crystal; symmetry; case; theory; median mean free path of heat carriers [nm]; thermal-conductivity-weighted median phonon group velocity [km/s]; median lifetime of heat-carrying phonons [ps]
cubic Co₂₀Al₃B₆; #225; T = 600 K; r2SCAN; 18; 3.4; 4.1
hexagonal Zr₅Ge₃; #193; T = 600 K; r2SCAN; 21; 2.7; 8.4
hexagonal MoO₃; #176; T = 600 K; r2SCAN; 7.6; 2.7; 3.1
Nd2O2(O2); C2/m; at 600 K; r2SCAN; 17; 2.8; 5.4
trigonal Bi₂In₄S₉; #165; T = 300 K; r2SCAN; 40; 1.9; 19
SrSiF; R-3m; at 600 K; r2SCAN; 18; 2.8; 6.5
ullmannite-type BiIrSe; -; T = 300 K; r2SCAN; 130; 2.2; 55
orthorhombic Er₂SiO₄S; #64; T = 600 K; r2SCAN; 15; 2.7; 4.9
clinopyroxene CoGeO₃; -; T = 600 K; r²SCAN+U; 29; 3.3; 7.1
tetragonal ZnAl₂Se₄; #82; T = 600 K; r2SCAN; 57; 2.4; 22
hexagonal SrF₂; #189; T = 300 K; r2SCAN; 7.7; 2.8; 2.3
triclinic ZnIn₂Te₂Se₂; #1; T = 300 K; r²SCAN+rVV10; 79; 1.7; 40
trigonal CaPdIrO₆; #163; T = 300 K; r2SCAN; 35; 2.6; 13
BaZrSi3O9; P-6c2; at 300 K; r2SCAN; 19; 2.9; 7.9
trigonal Ba₂NiFe₁₀Sn₂O₂₂; #164; T = 300 K; r²SCAN+U; 49; 2.9; 13
rhombohedral CuZrNS; #166; T = 300 K; r2SCAN; 10; 2.8; 4.0
monoclinic InGa₂N₃; #9; T = 600 K; r2SCAN; 99; 3.5; 26
beta-NaMnO₂; -; T = 300 K; r²SCAN+U; 15; 3.7; 3.7
monoclinic YScO₂(O₂); #8; T = 300 K; r2SCAN; 35; 3.9; 7.9
orthorhombic Sr₄Mn₃O₁₀; #64; T = 300 K; r²SCAN+U; 7.1; 2.8; 2.6
Ba3Zr2TiO9; P-3m1; at 300 K; r2SCAN; 5.4; 3.2; 3.1
orthorhombic DyMoB₄; #55; T = 600 K; r2SCAN; 89; 4.3; 20
CoZrSbO6; P42nm; at 300 K; r²SCAN+U; 34; 3.6; 9.1
calcium titanate-type MgAl₂O₄; -; T = 300 K; r2SCAN; 19; 5.5; 3.2